Calculated properties

crystal & space group & functional & result \\
\hline
Rb$_{2}$SrCaCl$_{6}$ & P2$_{1}$/c & r2SCAN+rVV10 shifted to the HSE06 gap & static refractive index n(0) 1.62; ε$_{∞}$ 2.62; index of refraction at 589 nm 1.64; optical anisotropy Δn in the long-wavelength limit 0.002; birefringence at 589 nm 0.002; Abbe no. 48 \\
CsPr(CO3)2 & P-1 & r2SCAN shifted to the HSE06 gap & static refractive index n(0) 1.67; ε$_{∞}$ 2.80; index of refraction at 589 nm 1.69; optical anisotropy Δn in the long-wavelength limit 0.062; birefringence at 589 nm 0.065; Abbe no. 58 \\
Pb3VBr8 & R-3m & r2SCAN+U+rVV10 shifted to the HSE06 gap & static refractive index n(0) 2.12; ε$_{∞}$ 4.51; index of refraction at 589 nm 2.21; optical anisotropy Δn in the long-wavelength limit 0.095; birefringence at 589 nm 0.108; Abbe no. 17 \\
C$_{2}$H$_{12}$GaN$_{2}$O$_{11}$P$_{3}$ & Cc & r2SCAN+rVV10 shifted to the HSE06 gap & static refractive index n(0) 1.57; ε$_{∞}$ 2.47; index of refraction at 589 nm 1.58; optical anisotropy Δn in the long-wavelength limit 0.015; birefringence at 589 nm 0.015; Abbe no. 83 \\
YInS$_{3}$ & Ama2 & r2SCAN+rVV10 shifted to the HSE06 gap & static refractive index n(0) 2.28; ε$_{∞}$ 5.20; index of refraction at 589 nm 2.41; optical anisotropy Δn in the long-wavelength limit 0.125; birefringence at 589 nm 0.147; Abbe no. 13 \\
Tl$_{4}$ZrS$_{4}$ & P$\bar{1}$ & r2SCAN+rVV10 shifted to the HSE06 gap & static refractive index n(0) 3.05; ε$_{∞}$ 9.28; index of refraction at 589 nm 3.59; optical anisotropy Δn in the long-wavelength limit 0.070; birefringence at 589 nm 0.109; direct absorption edge (α = 1 μm⁻¹) 2.31 eV \\
Ca$_{3}$Rh$_{2}$Ge$_{3}$O$_{12}$ garnet & - & r2SCAN shifted to the HSE06 gap & static refractive index n(0) 2.00; ε$_{∞}$ 4.02; index of refraction at 589 nm 2.06; Abbe no. 25; direct absorption edge (α = 1 μm⁻¹) 3.82 eV; computed blueshift of the absorption onset from the bandgap 0.13 eV \\
AcNpN$_{3}$ & R$\bar{3}$c & r2SCAN shifted to the HSE06 gap & static refractive index n(0) 3.16; ε$_{∞}$ 10.0; index of refraction at 589 nm 3.84; optical anisotropy Δn in the long-wavelength limit 0.055; birefringence at 589 nm 0.071; direct absorption edge (α = 1 μm⁻¹) 2.24 eV \\